FeCuNi₂ in #10 by GGA-PBE (remark: another spin order may be lower) → total spin moment 3.89 μB per formula unit
Cu₂Zr₂O₅ in #71 by r²SCAN → magnetic moment 0.00 μB/formula unit
K₈Tl₃Ta₂O₆F₉ in #139 by r²SCAN → magnetic moment 0.00 μB per formula unit
Zr6AgAu in Pm-3 by r²SCAN → magnetic moment per formula unit 0.00 μB
WCr₂MnB₄ in #44 by GGA-PBE → net moment per formula unit 0.00 μB
Sc₄NbC₄I in #166 by r²SCAN → total spin moment 0.00 μB/formula unit
CoGe in #221 by HSE06 → total spin moment 1.03 μB/formula unit
Li₃Ru₅Si₂ in #139 by r²SCAN → magnetic moment 2.61 μB per formula unit
Rb₂W₃Mo₃S₆ in #174 by r²SCAN → net magnetic moment 0.00 μB/formula unit
Fe(OH)₃ in #7 by r2SCAN+U+rVV10 → total magnetic moment 0.00 μB per formula unit
Ba₂Cu₂ZnSe₄ in #70 by r2SCAN+rVV10 → magnetic moment 0.00 μB/formula unit
Nb₆NiRu in #200 by r²SCAN → net moment 0.29 μB/formula unit
V₄MnFe₃ in #229 by r²SCAN → total spin moment 2.53 μB per formula unit
VPd12 in Im-3 by r²SCAN → total magnetic moment 0.00 μB/formula unit
Li₂CoSnO₄ in #10 by GGA-PBEsol (remark: other calculations of this phase find no net moment) → total spin moment 3.00 μB per formula unit
CsCrBr₃ in #194 by GGA-PBE → total moment μ_tot 0.00 μB per formula unit
CuCoO2 in R-3m by r2SCAN+U → total magnetic moment 0.00 μB/formula unit
LiMn₃N in #221 by r²SCAN → net moment 0.00 μB/formula unit
Ca₃Cu₂Ga₉ in #71 by r²SCAN → net magnetic moment per f.u. 0.00 Bohr magnetons
L12 Fe3Pt in Pm-3m by revPBE → total spin moment per formula unit 8.50 μB
Rb₂Si₂O₅ in #15 by GGA-PBEsol → magnetic moment 0.00 μB per formula unit
VMnIrNi in #47 by r2SCAN+rVV10 (remark: doubtful) → total magnetic moment 2.37 μB per formula unit
La₂ScFeO₆ in #123 by GGA-PBE (remark: doubtful; another spin order may be lower) → net moment per formula unit 2.34 μB
BiCoSe in #31 by r²SCAN → total magnetic moment 0.00 μB/formula unit